LaGe3 (space group R-3m) was studied in DFT-r2SCAN, where its imaginary part of the interband dielectric function at 3 eV equals 16 and its imaginary part of the interband dielectric function at 5 eV equals 7.7. Within r2SCAN+rVV10, PtSrSb (space group I4₁md, No. 109) is found to have an imaginary part of the interband dielectric function at 0.5 eV of 35, an imaginary part of the interband dielectric function at 0.75 eV of 14, an imaginary part of the interband dielectric function at 1 eV of 15, an imaginary part of the interband dielectric function at 1.25 eV of 7.4, an imaginary part of the interband dielectric function at 1.5 eV of 16 and an imaginary part of the interband dielectric function at 2 eV of 13.